We ran DFT-r2SCAN on BiTaO4 (Pnna) and found that its rigidity modulus is 48.7 GPa, its Young's modulus is 126 GPa, its Poisson's ratio (μ) is 0.30, its mass per unit volume is 9.06 g/cm³, its bulk modulus B is 105 GPa and its universal anisotropy index A^U is 0.38. As measured, BiTaO4 (phase not stated) has a density of 9.149 g/cm³ (from XRD lattice parameters).
When BaHgGeTe$_4$ (Ama2, #40) is calculated with DFT-r2SCAN, the computed energy band gap is 0.74 eV.
When Ba$_6$Cu$_2$AuBi$_3$ (Immm, #71) is calculated with HISS (remark: doubtful), the effective mass of electrons is 0.16 mₑ.
When Cd$_3$SnCl$_8$ (R$\bar{3}$m, #166) is calculated with r2SCAN+rVV10, the closest Cd–Cl contact distance is 2.64 Å and the closest Sn–Cl contact distance is 2.82 Å.
We ran optB88-vdW on Ti$_2$CuGe (P4/mmm, #123) (remark: without LO-TO splitting) and found that its highest optical phonon frequency at Γ is 299 1/cm.
We ran r2SCAN with spin–orbit coupling on valence-band holes in BiPdSbO$_6$ (P$\bar{3}$1c, #163) (remark: The undoped crystal's own electrons and holes change the coefficient by 10 μV/K or more up to 10¹⁸ per cm³ at 900 K, and the second set's often at heavier doping and lower temperature too. Those values hang on the gap, and on giving electrons and holes the same relaxation time. r2SCAN usually makes a gap too narrow. HSE06 gives these bands a gap of 2.10 eV) and found that its S (300 K, doping 1e+18 cm⁻³) is 702 uV/K, its S (300 K, doping 1e+19 cm⁻³) is 504 uV/K, its S (300 K, doping 1e+20 cm⁻³) is 306 uV/K and its S (300 K, doping 1e+21 cm⁻³) is 110 uV/K.
When Ti$_3$O(PO$_4$)$_3$ (P2$_1$/m, #11) is calculated with r2SCAN+U, the effective mass of holes in the b direction is 3.7 mₑ.
When TaAgAl$_2$ (P4/mmm, #123) is calculated with DFT-r2SCAN, the imaginary part of the interband dielectric function at 0.5 eV is 24, the imaginary part of the interband dielectric function at 0.75 eV is 21, the imaginary part of the interband dielectric function at 1 eV is 16, the imaginary part of the interband dielectric function at 1.25 eV is 14, the imaginary part of the interband dielectric function at 1.5 eV is 16 and the imaginary part of the interband dielectric function at 2 eV is 14.
We ran DFT-r2SCAN on SnB2ZrS3O3 (P1) and found that its static relative permittivity is 12.1.
When TiCr (P2$_1$/m, #11) is calculated with DFT-r2SCAN, the electron occupation of the 3d subshell per titanium atom is 2.9, the mean energy of the filled titanium 3d states measured from the Fermi level is -1.61 eV, the electron occupation of the 3d subshell per chromium atom is 5.1 and the mean energy of the filled chromium 3d states measured from the Fermi level is -1.95 eV.
We ran DFT-r2SCAN on Sr$_2$Mg$_4$AlSn$_3$ (P$\bar{4}$m2, #115) and found that its Al NQCC (absolute value) is 12.6 MHz and its highest Al NQR frequency is 3.77 MHz.
We ran DFT-r2SCAN on TiFeAs (P4/nmm, #129) and found that its average volume per atom is 14.3 Å³/atom.
We ran r2SCAN+rVV10 on CsK$_4$AuAs$_2$ (P6$_3$/mmc, #194) and found that its formation energy relative to the convex hull is 9 meV per atom, its cohesive energy per atom is 2.35 eV/atom, its mass per unit volume is 3.77 g/cm³ and its heat of formation with spin-orbit effects included is -0.549 eV/atom.
We ran r2SCAN with HSE06 band edges on Mg incorporated on the Ga sublattice ($\mathrm{Mg_{Ga}}$) in CuAu-ordered GaAlN$_2$ (P$\bar{4}$m2, #115) (remark: further charges may be stable) and found that its acceptor ionization energy (0/-) is 0.81 eV and its (0/-) thermodynamic transition level below the conduction band edge is 3.36 eV.
When ScNb$_3$S$_6$ (P6$_3$22, #182) is calculated with DFT-r2SCAN, the stiffness matrix element C$_{11}$ is 202 GPa, the stiffness matrix element C$_{12}$ is 55.6 GPa, the stiffness matrix element C$_{13}$ is 46.0 GPa, the stiffness matrix element C$_{33}$ is 153 GPa and the stiffness matrix element C$_{44}$ is 57.0 GPa.
When Sc$_3$PbB (Pm$\bar{3}$m, #221) is calculated with DFT-r2SCAN, the Sc 3d contribution to N(E$_F$) in states per eV per Sc atom is 0.29, the Pb 6s contribution to N(E$_F$) in states per eV per Pb atom is 0.001, the Pb 6p contribution to N(E$_F$) in states per eV per Pb atom is 0.019 and the B 2p contribution to N(E$_F$) in states per eV per B atom is 0.17.
When BiMnO(PO4) (P21/c) is calculated with r2SCAN+U shifted to the HSE06 gap, the index of refraction at 589 nm for light polarized 44° from the c-axis is 1.92, the index of refraction along b at a wavelength of 589 nm is 1.95 and the index of refraction at 589 nm along a principal axis tilted 21° from a is 1.96.
When SrPdPtGa5 (Imm2) is calculated with DFT-r2SCAN, the Pd NQCC (absolute value) is 23.7 MHz and the highest Pd NQR frequency is 6.32 MHz.
We ran DFT-r2SCAN on TaCuAl (Amm2, #38) and found that its average volume per atom is 14.3 Å³/atom.
We ran DFT-r2SCAN on Mn$_2$CoPt$_9$ (P4/mmm, #123) and found that its plasma frequency is 5.43 eV, its v$_F$,rms is 4.73 ×10⁵ m/s, its resistivity–mean free path product (ρλ) is 8.98 ×10⁻¹⁶ Ω m², its plasma frequency along the direction where it is lowest is 4.93 eV, its maximum plasma frequency is 5.66 eV and its product of resistivity and electron mean free path along the most favourable axis is 8.37 ×10⁻¹⁶ Ω m².
When a neutral Cu vacancy defect ($\mathrm{Vac_{Cu}}$) in Ni$_2$CuGaAl$_2$ (P$\bar{3}$m1, #164) (Cu-rich) is calculated with DFT-r2SCAN, the defect formation energy is -0.12 eV.
When Nb$_4$Fe$_6$AlSi (P$\bar{3}$m1, #164) is calculated with DFT-r2SCAN, the net spin moment is 0.00 μB/atom.
When Al on Ga's site in Ga3AlO6 (P-1) (site 2i at 0.11 0.18 0.7, in the growth that favours it most) is calculated with r2SCAN with HSE06 band edges, the formation energy at the VBM for charge state 0 is -0.01 eV.
When Ti$_4$FeSb$_2$ (I4/mcm, #140) is calculated with DFT-r2SCAN, the enthalpy of formation is -0.46 eV/atom.
When BaCaAg$_2$As$_2$ (P$\bar{3}$m1, #164) is calculated with r2SCAN+rVV10, the in-plane (ab) electron effective mass is 0.25 mₑ and the electron effective mass along the c axis is 1.4 mₑ.
When the (001) surface of Ag2Ga2Te3S (C2) (ending in half a plane of Te over Ag, from the bulk band edges) is calculated with r2SCAN+rVV10, the surface electron affinity (EA) is 4.77 eV.
When LaHfNbO$_x$ glass (La:Hf:Nb = 50:28:22) is calculated with r2SCAN+rVV10 (remark: a learned potential made the glass), the mass density ρ$_m$ is 6.675 g/cm³, the Young's modulus is 90.236 GPa, the average cation coordination is 6.463, the mean nearest-neighbour bond distance is 2.287 Å and the ΔE$_f$ is -3.578 eV/atom.
When valence-band holes in LiMgAuSn (F$\bar{4}$3m, #216) is calculated with HSE06 with spin–orbit coupling, the S (600 K, doping 1e+18 cm⁻³) is -1 uV/K, the S (600 K, doping 1e+19 cm⁻³) is -1 uV/K, the S (600 K, doping 1e+20 cm⁻³) is -1 uV/K and the S (600 K, doping 1e+21 cm⁻³) is 2 uV/K.
We ran DFT-r2SCAN on Co$_2$NbIn (Fm$\bar{3}$m, #225) and found that its average Bader charge of Co is -0.57 e, its average Bader charge of Nb is 1.03 e and its average Bader charge of In is 0.11 e.
We ran r2SCAN+rVV10 on Cu(C$_3$H$_4$O$_3$N)$_2$·2H$_2$O (P$\bar{1}$, #2) and found that its formation energy relative to the convex hull is 250 meV per atom, its cohesive energy per atom is 4.42 eV/atom and its mass per unit volume is 2.03 g/cm³.
We ran DFT-r2SCAN on AuIrSe$_4$ (P2/m, #10) and found that its average volume per atom is 22.1 Å³/atom.
We ran r2SCAN+rVV10 with HSE06 band edges on Se vacancy in MgCd2Se2S (Cmc21) and found that its (2+/0) thermodynamic transition level above the valence band edge is 1.19 eV and its (2+/0) thermodynamic transition level below the conduction band edge is 1.28 eV.